Simulation summary

1. SrMg9Al3 (C2/m): DFT-r2SCAN total spin moment per formula unit 0.00 μB
2. Li5TlO4 (Pmmn): DFT-r2SCAN total spin moment per formula unit 0.00 μB
3. yttrium nickel antimonide (YNi4Sb2) (I4/mcm): DFT-r2SCAN total spin moment per formula unit 0.00 μB
4. V2Pd intermetallic (P4/nmm): DFT-PBEsol total spin moment per formula unit 0.00 μB
5. Ir3Fe intermetallic (P63/mmc): DFT-PBEsol (remark: not the ground state) total spin moment per formula unit 2.52 μB
6. Rb5AuSe2 (I4/mcm): r2SCAN+rVV10 total spin moment per formula unit 0.00 μB
7. yttrium copper oxide (Y2Cu2O5) (Pna21): r2SCAN+U (remark: the magnetic order is undecided) total spin moment per formula unit 0.00 μB
8. Cs2 O1 Sb2 Ti2 (C2/m): DFT-r2SCAN (remark: the magnetic order is undecided) total spin moment per formula unit 2.00 μB